With HSE06, we obtain for Cs3P2S8Sm (100) (P2_1/c) (terminated by Cs over S, from the bulk band edges) (remark: 4f levels left out) a surface electron affinity χ of 1.7 eV. Calculations on BaO6TiU (100) (P2_1/c) (terminated by Ba over O, from the bulk band edges) with HSE06 yield a surface electron affinity χ of 2.5 eV. With r2SCAN, we obtain for CaIr2O6 (10-11) (P-31m) (terminated by O over O and Ir, from the bulk band edges) a surface electron affinity χ of 5.2 eV. With HSE06, we obtain for Ruddlesden–Popper FFeO3Sr2 (101) (terminated by a half-occupied layer of Fe2O2 over OF, from the bulk band edges) a surface electron affinity χ of 1.3 eV. With LDA, we obtain for H6LiRb2Rh (11-20) (P-3m1) (8.9 Å thick film) a surface electron affinity χ of 2.3 eV. Calculations on the (001) surface of Ruddlesden-Popper Ba2SnO4 (I4/mmm) (ending in O over Ba, from the bulk band edges) with HSE06 yield a surface electron affinity χ of 0.3 eV. With r²SCAN+rVV10, we obtain for SbSe3Si (10-14) (R-3) (terminated by Se over Se, Sb and Si, from the bulk band edges) a surface electron affinity χ of 4.3 eV. Calculations on the (010) surface of InAlPAs (Cm) (10.2 Å film) with sX-LDA yield a surface electron affinity χ of 4.4 eV.